First-principles data

Compound & Theory & Remark & Refractive index n at λ = 1550 nm \\
\hline
a-Te-Ge (45 at.% Ge, balance Te) & r2SCAN with HSE06's shift & a learned potential made the glass & 4.434 \\
a-Ge-Te-Se (34 at.% Te and 29 at.% Se, balance Ge) & r2SCAN with HSE06's shift & a learned potential made the glass & 3.496 \\
a-S-Si-Te-Sb (23 at.% Si, 10 at.% Te and 5 at.% Sb, balance S) & r2SCAN with HSE06's shift & a learned potential made the glass & 2.161 \\
a-Te-In-P (16 at.% In and 12 at.% P, balance Te) & r2SCAN with HSE06's shift & a learned potential made the glass & 4.316 \\
a-Ge-Se-Te-Si (25 at.% Se, 18 at.% Te and 12 at.% Si, balance Ge) & r2SCAN with HSE06's shift & a learned potential made the glass & 3.936 \\
amorphous Ag6Te87Se7 & r2SCAN with HSE06's shift & a learned potential made the glass & 5.157 \\
a-Se-Ga (24 at.% Ga, balance Se) & r2SCAN with HSE06's shift & a learned potential made the glass & 2.654 \\
amorphous Ge34Sn12Se54 & r2SCAN with HSE06's shift & a learned potential made the glass & 3.309 \\